[r²SCAN] Pd9V2Te in P4/mmm, tetragonal: magnetic moment = 0.00 μ_B/atom
[r²SCAN] NiSnTe in Pmn21: elastic constant C44 = 67.4 GPa, elastic constant C55 = 57.6 GPa, elastic constant C66 = 38.1 GPa
[r²SCAN+SOC] AlZr2C (11-20) surface in R-3m, rhombohedral, t_film = 8.2 Å (remark: doubtful: it includes the strain energy of another functional's geometry): specific surface energy = 2.22 J m-2
[r²SCAN] Ag2Au3Ga2 in C2/m: resistivity–mean free path product along the worst axis = 14.8 ×10⁻¹⁶ Ω m²
[r²SCAN+rVV10] PdCaSb (101) surface in Pnma, orthorhombic: WF = 3.16 eV
[HSE] InGa3As4 in P-43m: calculated smallest direct gap = 1.00 eV [experiment: In0.25Ga0.75As (alloy, F-43m): band gap 1.18 eV (film, strained on GaAs, optical measurement)]
[HSE] Ti2Sc2LiN5 in P42/n, tetragonal: calculated smallest direct gap = 1.49 eV, calculated density = 4.33 g/cm^3
[r²SCAN] Ba2Pd4AuGa3 in P-4m2: d_NN(Pd–Ga) = 2.55 Å, d_NN(Pd–Au) = 2.72 Å, d_NN(Ba–Pd) = 3.40 Å
[r²SCAN+rVV10] La4FeSb2Se10 in Pbcm: main component V_zz of the EFG tensor at Fe = 13.8 ×10²¹ V/m², EFG asymmetry (Fe) = 0.75
[GGA-PBEsol] SrBaC2O6 in Pm, monoclinic (remark: doubtful): electron band mass = 1.22 m_e
[HSE] MnH2I2 in C2/m, monoclinic: calculated band gap E_g = 3.26 eV
[r²SCAN] Al7Ni2La3 in R-3m, rhombohedral: main component V_zz of the EFG tensor at Ni = 0.58 ×10²¹ V/m², EFG asymmetry (Ni) = 0.00, unsigned quadrupole coupling constant (QCC) of Ni = 2.26 MHz, highest zero-field quadrupole resonance frequency of the Ni nuclei = 1.13 MHz
[r²SCAN] AuRu4Ti5 in P4/mmm, tetragonal: interband contribution to ε_2 at 3 eV = 26, interband contribution to ε_2 at 5 eV = 13
[r²SCAN+rVV10] Tl2GeI2Cl2 in I4/mmm: d_NN(Ge–Cl) = 2.57 Å, d_NN(Ge–I) = 2.99 Å, d_NN(Tl–I) = 3.43 Å
[r²SCAN+rVV10] GaNi2Ta in P4/mmm, tetragonal: formation energy per atom = -0.31 eV atom⁻¹
[r²SCAN+rVV10] ZnC4N2H4I2 in P21/m, monoclinic: electron effective mass along b = 1.8 m_e, conduction-band effective mass at 10° from [101] = 4.4 m_e, effective mass of electrons in the [10−1] direction = 15 m_e
[r²SCAN] Li4InTcO6 in C2: magnetization = 0.20 T
[r²SCAN] HgLiRbF6 in P312, trigonal: minimum optical phonon frequency ω_min at the Γ point (imaginary modes negative) = -158.4 cm^-1
[r²SCAN+rVV10] C4H10O3S in P21/c: main component V_zz of the EFG tensor at S = -19.6 ×10²¹ V/m², EFG asymmetry (S) = 0.52, unsigned quadrupole coupling constant (QCC) of S = 32.9 MHz, highest zero-field quadrupole resonance frequency of the S nuclei = 17.2 MHz
[HSE] WSnS4 in R3m, rhombohedral: calculated minimum direct band gap = 1.396 eV, hole effective mass (harmonic mean over directions) = 0.644 m_e
[r²SCAN+rVV10] MgGeAs2(110)/CuInSe2(110): ideal work of separation = 1.30 J m-2, minimum atom–atom separation across the interface = 2.35 Å, dipole at the interface = -0.14 eV
[r²SCAN] MoTa2Zr in Immm, orthorhombic: ⟨V_Bader⟩(Zr) = 14.8 Å³, ⟨V_Bader⟩(Ta) = 19.4 Å³, ⟨V_Bader⟩(Mo) = 20.3 Å³
[r²SCAN] BiLaSrBaO6 in Pc, monoclinic: phonon cutoff frequency = 601 cm^-1, maximum ω_LO(Γ) = 601 cm^-1, phonon band center = 263 cm^-1, first-moment Debye temperature = 504 K, largest gap in the phonon spectrum = 20 cm^-1, zero-point energy correction = 48.9 meV per atom
[HSE] In2Ba3O6 in I4/mmm, tetragonal, indium interstitial (remark: further charges may be stable): ε(+3/+2) − E_v = 2.00 eV, E_c − ε(+3/+2) = 0.09 eV, ε(+2/+1) − E_v = 2.05 eV, E_c − ε(+2/+1) = 0.04 eV, ε(+1/0) − E_v = 2.09 eV, E_c − ε(+1/0) = 0.01 eV
[r²SCAN+rVV10] Y4GeTe4 in C2/m, monoclinic: ε_1 at 633 nm = 10, imaginary part of the dielectric function at 633 nm = 9.4
[r²SCAN+rVV10] a-Ge25Sb18Se57 (remark: a learned potential made the glass; this method failed its lab check; its conductivities tend to be low): κ_AF at 100 K = 0.148 W/mK, κ_AF at 150 K = 0.157 W/mK, κ_AF at 200 K = 0.161 W/mK, κ_AF at 250 K = 0.163 W/mK, κ_AF at 400 K = 0.165 W/mK, κ_AF at 500 K = 0.166 W/mK
[HSE] MgGeP2 in I-42d, +1% biaxial strain in the (100) plane: minimum optical phonon frequency ω_min at the Γ point (imaginary modes negative) = 115.4 cm^-1
[r²SCAN + SOC] Mo3RbSe3 in P63/m, hexagonal (remark: The undoped crystal's own electrons and holes change the coefficient by 10 μV/K or more up to 10²⁰ per cm³ at 300 K, up to 10²⁰ at 600 K and up to 10²⁰ at 900 K, and the second set's often at heavier doping and lower temperature too. Those values, of which some even have their sign reversed, hang on the gap, and on giving electrons and holes the same relaxation time. r2SCAN can close a real gap. HSE06 gives these bands no gap): undoped electrical conductivity over relaxation time at 300 K = 54 ×10¹⁸ per Ω m s, undoped electrical conductivity over relaxation time at 600 K = 64 ×10¹⁸ per Ω m s, undoped electrical conductivity over relaxation time at 900 K = 65 ×10¹⁸ per Ω m s
[r²SCAN+rVV10] AgSbTeSe in Cm: L* value = 80, CIELAB a* = 1, colour coordinate b* = 7, metric chroma C*_ab = 7
[r²SCAN+rVV10] a-As12Sb31Te5Se52 (remark: a learned potential made the glass): mass density (ρ) = 5.11 g/cm^3
[r²SCAN+U+rVV10] CrMgCsCl6 in P312, trigonal: in-plane electron effective mass m*_ab = 13 m_e, electron effective mass m_e* along the c direction = 26 m_e
[r²SCAN] AlAu4Ag2Ca in R-3m, rhombohedral: elastic shear modulus = 11.5 GPa, tensile modulus = 33.3 GPa, Poisson's ratio = 0.44, calculated density = 12.1 g/cm^3, bulk modulus = 98.3 GPa, universal elastic anisotropy (A_U) = 43